Calculated properties

Crystal & Symmetry & Method & Result \\
\hline
monoclinic Ga$_{6}$Al$_{5}$InAs$_{3}$Sb$_{9}$ & Cm, monoclinic & DFT (PBEsol) & cell volume V (Z = 2) 1328 Å³; volume per atom 27.66 Å³ \\
BaLa2Fe & R-3m & vdW-DF-cx & conventional cell volume (hexagonal axes, 12 atoms) 393.1 Å³ \\
rhombohedral Zn$_{2}$SnSiO$_{6}$ & R3, rhombohedral & r2SCAN meta-GGA & cell volume V (hexagonal axes) 294.4 Å³; number of formula units Z 3; volume per atom 9.815 Å³ \\
monoclinic CaAgInSe$_{3}$ & Cm, monoclinic & DFT (PBEsol) & cell volume 354.9 Å³; number of formula units Z 2 \\
orthorhombic RbMgCuSe$_{2}$ & Cmme, orthorhombic & DFT (PBEsol) & cell volume (Z = 4) 524.4 Å³ \\
LaCoZn & P-6m2 & PET-OMat-S (machine-learned potential) & unit cell volume 62.70 Å³; number of formula units Z 1 \\
Fe2P-type Pt2Ge & P-62m & r2SCAN-L & cell volume V (Z = 3) 142.7 Å³; volume per atom 15.86 Å³ \\
monoclinic TlInZn$_{2}$Bi$_{2}$ & Cm, monoclinic & DFT (PBEsol) & conventional cell volume (48 atoms) 1216 Å³ \\
triclinic FeTi$_{16}$Sn$_{3}$O$_{40}$ & P1, triclinic & HSEsol & conventional cell volume 621.6 Å³; number of atoms in the cell 60; volume per atom 10.36 Å³ \\
rhombohedral Ag$_{3}$LuBr$_{6}$ & R3, rhombohedral & r2SCAN meta-GGA & cell volume V (hexagonal axes) 847.4 Å³; number of formula units Z 3 \\
rhombohedral BiSbTe$_{3}$ & R3m, rhombohedral & PBE+D3(BJ) & conventional cell volume (hexagonal axes) 487.9 Å³; number of atoms in the cell 15; volume per atom 32.52 Å³ \\
monoclinic Na$_{2}$ZnGeO$_{4}$ & Pc, monoclinic & r2SCAN meta-GGA & conventional cell volume 211.7 Å³; number of atoms in the cell 16 \\
trigonal MgCdZn$_{4}$Se$_{6}$ & P3m1, trigonal & HSE06 hybrid DFT & conventional cell volume (12 atoms) 295.2 Å³ \\
orthorhombic ScZrPdN & Cmcm, orthorhombic & r2SCAN meta-GGA & unit cell volume (16 atoms) 243.5 Å³ \\
orthorhombic LiLaPbP$_{2}$ & Pmmm, orthorhombic & DFT (PBE) & cell volume V (Z = 1) 111.2 Å³ \\
Na2Ni7O14 & P-1 & r2SCAN+U & unit-cell volume (23 atoms) 267.3 Å³ \\
monoclinic MgTiO$_{3}$ & C2/m, monoclinic & PET-MAD-S 1.6 (machine-learned potential) & conventional cell volume 231.1 Å³; number of formula units Z 4 \\
monoclinic Rb$_{3}$AlO$_{3}$ & C2/m, monoclinic & r2SCAN meta-GGA & volume of the unit cell (Z = 4) 544.3 Å³ \\
trigonal LiCaScF$_{6}$ & P$\bar{3}$1c, trigonal & r2SCAN meta-GGA & unit cell volume 231.5 Å³; number of formula units Z 2; volume per atom 12.86 Å³ \\
monoclinic LaBiSbO$_{6}$ & C2/c, monoclinic & r2SCAN+rVV10 & cell volume 1004 Å³; number of atoms in the cell 72; volume per atom 13.94 Å³ \\
orthorhombic WCo$_{5}$PtAl & Amm2, orthorhombic & r2SCAN meta-GGA & volume of the conventional unit cell (16 atoms) 195.0 Å³ \\
BaYAgSe3 & Cmcm & r2SCAN+rVV10 & volume of the unit cell (Z = 4) 640.3 Å³ \\
tetragonal ordered Cd$_{0.25}$Hg$_{0.5}$Mg$_{0.25}$Te & I$\bar{4}$, tetragonal & DFT-LDA & unit cell volume (16 atoms) 519.0 Å³ \\
cubic ZnTe & F$\bar{4}$3m, cubic & MS2 & unit-cell volume (8 atoms) 222.9 Å³ \\
trigonal Ru$_{3}$AgCu$_{2}$ & P3m1, trigonal & MACE-MPA-0 (machine-learned potential) & unit-cell volume 83.67 Å³; number of formula units Z 1; volume per atom 13.94 Å³ \\
rhombohedral Ba$_{8}$Ta$_{3}$V$_{3}$O$_{23}$ & R3m, rhombohedral & r2SCAN meta-GGA & unit cell volume (hexagonal axes) 1634 Å³; number of formula units Z 3; volume per atom 14.72 Å³ \\
cubic ordered Ba$_{0.5}$Sr$_{0.5}$NbO$_{3}$ & Fm$\bar{3}$m, cubic & HSE06 hybrid DFT & volume of the unit cell 532.0 Å³; number of atoms in the cell 40 \\
tetragonal CuInGeO$_{4}$ & I$\bar{4}$, tetragonal & DFT (PBEsol) & unit cell volume 203.3 Å³; number of atoms in the cell 14 \\
tetragonal LaFe$_{2}$P$_{2}$ & I4/mmm, tetragonal & RPBE & cell volume (Z = 2) 162.5 Å³; volume per atom 16.25 Å³ \\
monoclinic B$_{2}$AsP & Cm, monoclinic & DFT-LDA & cell volume 197.1 Å³; number of atoms in the cell 16 \\
monoclinic Y$_{8}$CuZn$_{2}$ & C2/m, monoclinic & r2SCAN meta-GGA & unit cell volume 592.2 Å³; number of atoms in the cell 22; volume per atom 26.92 Å³ \\
orthorhombic BaZrSe$_{3}$ & Pnma, orthorhombic & r2SCAN+rVV10 & unit cell volume 548.2 Å³; number of atoms in the cell 20 \\